According to r²SCAN, europium beryllium hydride (EuBeH4) [Pnma] has a hole effective mass along b of 16 m_e, a c-axis hole mass m_h,c of 17 m_e and a hole mass along the a-axis of 20 m_e.
At the r²SCAN level, lanthanum aluminum molybdenum oxide (LaAlMoO6) [P312] shows a hole effective mass in the ab plane of 5.8 m_e and a c-axis hole mass m_h,c of 1.9 m_e.
According to r²SCAN+rVV10, Re2O4Cl5 [P1] has an effective mass of holes at 8° to the c-axis of 8.4 m_e and a hole mass along an axis tilted 8° from [1−10] of 26 m_e.
At the r²SCAN+U+rVV10 level, cadmium manganese chloride (CdMnCl6) [R-3m] shows a hole effective mass in the ab plane of 4.2 m_e and a c-axis hole mass m_h,c of 2.7 m_e.
At the r²SCAN+rVV10 level, Cs3PuCl7 [Cm] shows a hole mass along an axis tilted 3° from [101] of 5.4 m_e, a hole effective mass along b of 24 m_e and a hole mass along an axis tilted 3° from [10−1] of 44 m_e.
At the r²SCAN+U level, CaNi2(PO4)2 [R-3] shows a hole effective mass in the ab plane of 7.5 m_e and a c-axis hole mass m_h,c of 9.8 m_e.
According to r²SCAN+rVV10, strontium cerium neptunium arsenide (Sr2CeNpAs4) [P2/m] has an effective mass of holes at 2° to the c-axis of 0.75 m_e, a hole effective mass along b of 0.80 m_e and an effective mass of holes at 2° to the bc-plane normal of 5.5 m_e.
At the r²SCAN level, Na2Al(CO3)(PO4) [P21/m] shows an effective mass of holes at 14° to the a-axis of 19 m_e, a hole effective mass along b of 27 m_e and a hole effective mass at 14° from the normal to the ab plane of 29 m_e.
According to r²SCAN, strontium plutonium niobium oxide (SrPuNbO6) [P-31c] has a hole effective mass in the ab plane of 22 m_e.
At the r²SCAN+U level, Ba3FeGe5O14 [C2] shows a c-axis hole mass m_h,c of 4.7 m_e.
At the r²SCAN level, La3O3S [R-3] shows a hole effective mass in the ab plane of 4.5 m_e and a c-axis hole mass m_h,c of 3.4 m_e.
According to r²SCAN+rVV10, K5AgO2Se [P4/mmm] has a hole effective mass in the ab plane of 2.4 m_e and a c-axis hole mass m_h,c of 11 m_e.
According to r²SCAN+rVV10, cesium cerium copper sulfide (CsCe2CuS4) [Cmcm] has a hole mass along the a-axis of 27 m_e.
At the r²SCAN+rVV10 level, VS2Br2 [C2/m] shows a hole effective mass along b of 3.1 m_e, an effective mass of holes at 9° to the bc-plane normal of 4.4 m_e and an effective mass of holes at 9° to the c-axis of 18 m_e.
According to r²SCAN, ordered Sr0.5Ca0.5O2 [C2] has an effective mass of holes at 3° to the a-axis of 0.97 m_e, a hole effective mass at 3° from the normal to the ab plane of 3.0 m_e and a hole effective mass along b of 4.8 m_e.
According to r²SCAN+rVV10, Rb3TbY2Te6 [C2/m] has a hole effective mass along b of 0.38 m_e, a hole mass along the a-axis of 0.38 m_e and an effective mass of holes along c* of 2.5 m_e.
According to r²SCAN+rVV10, thallium lead yttrium chloride (TlPb2YCl8) [P2/m] has a hole effective mass along b of 0.66 m_e, a hole mass along an axis tilted 7° from [10−1] of 2.9 m_e and a hole mass along an axis tilted 8° from [101] of 3.6 m_e.
According to r²SCAN+rVV10, BaLaAs2S6 [P21/c] has an effective mass of holes at 35° to the a-axis of 0.90 m_e, a hole mass along an axis tilted 22° from [101] of 1.3 m_e and a hole effective mass along b of 1.7 m_e.
At the r²SCAN+rVV10 level, Co(C4H6N8)(N3)2 [P-1] shows a hole mass along the a-axis of 1.1 m_e.
At the r²SCAN+rVV10 level, rubidium neptunium plutonium sulfide (Rb4NpPu3S8) [R-3m] shows a hole effective mass in the ab plane of 1.3 m_e and a c-axis hole mass m_h,c of 33 m_e.
At the r²SCAN level, Na2SiAs2 [Ibam] shows a c-axis hole mass m_h,c of 0.71 m_e, a hole mass along the a-axis of 1.5 m_e and a hole effective mass along b of 6.4 m_e.
According to r²SCAN+rVV10, rubidium potassium silver phosphide (RbK2Ag3P2) [R-3m] has a hole effective mass in the ab plane of 0.56 m_e and a c-axis hole mass m_h,c of 1.5 m_e.
According to r²SCAN+rVV10, cesium rubidium cadmium bromide (CsRbCdBr4) [Ama2] has a c-axis hole mass m_h,c of 4.2 m_e, a hole mass along the a-axis of 5.2 m_e and a hole effective mass along b of 5.3 m_e.
At the r²SCAN+rVV10 level, ordered Bi2Te1.5Se1.5 [Cm] shows a hole effective mass along b of 0.21 m_e, a hole effective mass at 26° from the normal to the ab plane of 0.25 m_e and a hole mass along an axis tilted 7° from [10−1] of 0.34 m_e.
According to r²SCAN+U+rVV10, cesium cadmium manganese bromide (CsCd2MnBr8) [P-1] has a hole mass along an axis tilted 6° from [11−1] of 1.1 m_e, a hole mass along an axis tilted 15° from [1−11] of 4.2 m_e and a hole mass along an axis tilted 25° from [1−1−1] of 34 m_e.
According to r²SCAN+U, strontium lead manganese oxide (Sr2PbMnO6) [P21/c] has an effective mass of holes at 14° to the a-axis of 4.1 m_e, a hole effective mass along b of 4.4 m_e and a hole effective mass at 14° from the normal to the ab plane of 5.3 m_e.
According to r²SCAN+U, rodolicoite (ferric phosphate) has a hole effective mass in the ab plane of 3.5 m_e.
At the r²SCAN+rVV10 level, thallium promethium dysprosium selenide (Tl3PmDy2Se6) [C2/m] shows an effective mass of holes along c* of 0.17 m_e, a hole mass along the a-axis of 0.42 m_e and a hole effective mass along b of 0.42 m_e.
According to r²SCAN, LiUN2 [I41/amd] has a hole effective mass in the ab plane of 1.0 m_e.
At the r²SCAN+rVV10 level, C24H40O6 [P-1] shows a hole mass along the a-axis of 2.8 m_e.
At the r²SCAN+rVV10 level, ordered Hg0.75Zn0.25Cl2 [R-3m] shows a hole effective mass in the ab plane of 2.3 m_e and a c-axis hole mass m_h,c of 2.4 m_e.
According to r²SCAN, ruthenium tungsten selenide (RuW2Se4) [P-1] has an effective mass of holes at 8° to the c-axis of 0.66 m_e, an effective mass of holes at 13° to the ac-plane normal of 0.92 m_e and an effective mass of holes at 8° to the bc-plane normal of 1.6 m_e.